Simulation summary

antiperovskite Lu₃InN (Pm-3m)
functional: GGA-PBEsol
density of electronic states g(E) within roughly 0.2 eV on either side of the Fermi level: 0.363 states/eV per atom
direction-averaged Drude plasma frequency: 3.397 eV
(ρλ)_avg over directions: 20.97 10⁻¹⁶ Ω m²

K3Al(PO4)2 (C2/m)
functional: r²SCAN shifted to the HSE06 gap
refractive index n (λ → ∞): 1.60
ε_∞: 2.56
optical constant n at 589 nm: 1.61
static electronic birefringence: 0.018
birefringence at 589 nm: 0.019
reciprocal dispersive power: 86

Ba₃Tl/a-HfO₂
functional: r²SCAN
remark: a learned potential made the glass; this method failed a lab check: effective work function on HfO₂
effective metal work function: 3.298 eV

NiGaCrO₄ (P4₁22)
functional: r²SCAN+U
remark: without LO-TO splitting
maximum zone-center phonon frequency (no LO-TO splitting): 729 cm⁻¹